Calculated properties

[DFT (r2SCAN)] Mn3Co4Al (space group Im-3m): E_f = -0.23 eV atom⁻¹
[r²SCAN+U] Ca0.75Sr0.25V4O9 (space group P4/n), substitutionally disordered alloy: E_f = -2.65 eV atom⁻¹
[DFT (r2SCAN)] MnCoSb2 (space group P-3m1): E_f = -0.17 eV atom⁻¹
[r²SCAN+rVV10] Mo3S7 (space group P-1): E_f = -0.88 eV atom⁻¹
[hybrid DFT (HSE06)] ordered In0.5Ga0.5F3 (space group R-3): E_f = -2.73 eV atom⁻¹
[DFT (r2SCAN)] ScIr3B (space group P-6m2): E_f = -0.63 eV atom⁻¹
[MS1] Cd4Be3S6Se (space group R3m) (remark: doubtful: it includes the strain energy of another functional's geometry): E_f = -0.71 eV atom⁻¹
[DFT (r2SCAN)] Ti3CBi (space group Cmcm): E_f = -0.59 eV atom⁻¹
[DFT (r2SCAN)] B-niobium(V) oxide (space group C2/c): E_f = -2.89 eV atom⁻¹; vs expt.: Nb2O5 (phase not stated): formation enthalpy = -442 kcal/mol
[r²SCAN+rVV10] La2Ga2I (space group P63/mmc): E_f = -1.09 eV atom⁻¹
[DFT (PBEsol)] ZrW2MoSi8 (space group Pmmm): E_f = -0.48 eV atom⁻¹
[SevenNet-0 (machine-learned potential)] Ti4FeCo3 (space group P4/mmm): E_f = -0.47 eV atom⁻¹
[mBEEF] HfTeH2 (space group R3m): E_f = -0.49 eV atom⁻¹
[DFT (r2SCAN)] VCoIrZn (space group F-43m): E_f = -0.35 eV atom⁻¹
[hybrid DFT (HSE06)] CaPb15Zr16O48 (space group Imm2): E_f = -2.58 eV atom⁻¹
[DFT (r2SCAN)] ZrAuIn (space group P63mc): E_f = -0.55 eV atom⁻¹